compound; space group; functional; result
TaV2Si6; C222, #21; r2SCAN; "volume of the conventional unit cell 237.6 Å³; number of formula units Z 2"
NiSi2; Fm-3m; GFN1-xTB (tight binding); volume of the conventional unit cell (Z = 4) 179.5 Å³
CuRuF8; P-1, #2; r2SCAN; volume of the conventional unit cell (10 atoms) 128.1 Å³
Sc2CSe; P3m1, #156; PET-MAD-S 1.6+D3(BJ) (machine-learned potential); "volume of the conventional unit cell 84.15 Å³; number of formula units Z 1"
tiemannite (HgSe); -; WC; "volume of the conventional unit cell 232.4 Å³; number of atoms in the cell 8"
YNi2Mg3; P6/mmm, #191; r2SCAN-L; "volume of the conventional unit cell 109.9 Å³; number of formula units Z 1"
NbMoCo8Al2; P3m1; SevenNet-l3i5 (machine-learned potential); "volume of the conventional unit cell 146.8 Å³; number of atoms in the cell 12; volume per atom 12.23 Å³"
cubic Lu2O3; -; PET-MAD-S 1.6 (machine-learned potential); "volume of the conventional unit cell 1104 Å³; number of formula units Z 16; volume per atom 13.80 Å³"
CdSiO3; R-3, #148; HSE06; "volume of the conventional unit cell (hexagonal axes, Z = 6) 311.1 Å³; volume per atom 10.37 Å³"
NbW2; Fmmm; r2SCAN; volume of the conventional unit cell (Z = 4) 197.2 Å³
CaNiBr6; R-3, #148; PBEsol; volume of the conventional unit cell (hexagonal axes, 24 atoms) 629.1 Å³
MgTe2O5; Pbcn, #60; LDA; volume of the conventional unit cell (32 atoms) 442.2 Å³
Ag2TaNbO6; R3; PET-MAD-S 1.6 (machine-learned potential); "volume of the conventional unit cell (hexagonal axes, 30 atoms) 362.9 Å³; volume per atom 12.10 Å³"
V3O7F; Pmmn, #59; HSE06; "volume of the conventional unit cell 280.5 Å³; number of formula units Z 2; volume per atom 12.75 Å³"
InAlPSb; Pmm2, #25; PET-MAD-S 1.6 (machine-learned potential); "volume of the conventional unit cell 108.9 Å³; number of formula units Z 1"
HfTaFe4; F-43m; r2SCAN; "volume of the conventional unit cell 333.8 Å³; number of atoms in the cell 24"
Pd3S2; R32; r2SCAN+rVV10; volume of the conventional unit cell (hexagonal axes, Z = 3) 253.8 Å³
Ti2In3; P4/m; r2SCAN; "volume of the conventional unit cell 197.4 Å³; number of atoms in the cell 10; volume per atom 19.74 Å³"
SrFeRhP2; I-4m2, #119; SevenNet-0 (machine-learned potential); "volume of the conventional unit cell 179.2 Å³; number of atoms in the cell 10"
MoAlB MAB phase; Cmcm; r2SCAN; "volume of the conventional unit cell 138.7 Å³; number of atoms in the cell 12"
Sc2NiSi4; Ibam; r2SCAN; volume of the conventional unit cell (Z = 4) 474.9 Å³
BiRuTe; P21/c, #14; r2SCAN+rVV10; "volume of the conventional unit cell (12 atoms) 280.2 Å³; volume per atom 23.35 Å³"
KZnAlF6; Pnma, #62; r2SCAN; "volume of the conventional unit cell (36 atoms) 462.2 Å³; volume per atom 12.84 Å³"
B3AsO6; C2/c, #15; r2SCAN; volume of the conventional unit cell (Z = 8) 1016 Å³
CsBi4Te6; C2/m; LDA; "volume of the conventional unit cell 3075 Å³; number of formula units Z 8; volume per atom 34.94 Å³"
Sr3GeN3; R-3, #148; HSE06; volume of the conventional unit cell (hexagonal axes, 42 atoms) 791.7 Å³
C8H8Cl2O6; P21/c, #14; r2SCAN+rVV10; "volume of the conventional unit cell (Z = 2) 493.0 Å³; volume per atom 10.27 Å³"
NiAs-type PdSb; -; rSCAN; volume of the conventional unit cell (4 atoms) 82.56 Å³
Ba2N6BrCl; Pm, #6; PET-MAD-S 1.6 (machine-learned potential); "volume of the conventional unit cell 200.7 Å³; number of formula units Z 1"
C15b Be5Au; -; PBEsol; "volume of the conventional unit cell (Z = 4) 224.1 Å³; volume per atom 9.336 Å³"
TiV15; Pm-3m; r2SCAN; "volume of the conventional unit cell 215.8 Å³; number of atoms in the cell 16"
TiHfCN; R3m; PET-MAD-S 1.6 (machine-learned potential); "volume of the conventional unit cell (hexagonal axes) 131.8 Å³; number of formula units Z 3"